When tetragonal NiPdZn2 (space group P4/mmm, No. 123) is calculated with PET-OMat-S (machine-learned potential), the unit cell volume (4 atoms) is 53.30 Å³. When monoclinic In2CuSi2N5 (space group C2, No. 5) is calculated with r²SCAN, the unit cell volume (Z = 2) is 235.4 Å³ and the volume per atom is 11.77 Å³. When α-MnSO4 is calculated with GGA-PBE, the unit cell volume (Z = 4) is 304.0 Å³ and the volume per atom is 12.67 Å³. When tetragonal Ga5CoHo (space group P4/mmm, No. 123) is calculated with GGA-PBE, the unit cell volume is 121.1 Å³ and the number of formula units Z is 1. When trigonal TiHf2Te6 (space group P-3m1, No. 164) is calculated with rVV10, the unit cell volume (9 atoms) is 271.4 Å³. We ran r²SCAN+rVV10 on trigonal TiHfCCl2 (space group P3m1, No. 156) and found that its unit cell volume (5 atoms) is 83.00 Å³. We ran GGA-PBE on cubic Fe2Cr3B (space group P4132, No. 213) and found that its unit cell volume is 257.3 Å³, its number of atoms in the cell is 24 and its volume per atom is 10.72 Å³. When monoclinic ZnGeSiO5 (space group P21, No. 4) is calculated with r²SCAN, the unit cell volume is 438.4 Å³ and the number of atoms in the cell is 32. We ran GGA-PBEsol on Pr3Co3Ga (space group Cmcm) and found that its unit cell volume is 552.7 Å³ and its number of atoms in the cell is 28. When trigonal Sn6CuNi5 (space group P-3m1, No. 164) is calculated with SevenNet-l3i5 (machine-learned potential), the unit cell volume (12 atoms) is 210.8 Å³ and the volume per atom is 17.56 Å³. We ran GGA-PBEsol on Ti2Al (space group P63/mmc) and found that its unit cell volume is 96.54 Å³ and its number of atoms in the cell is 6. When In2Ga2S3Te (space group P3m1) is calculated with HSE06+D3(BJ), the unit cell volume is 200.8 Å³ and the number of formula units Z is 1.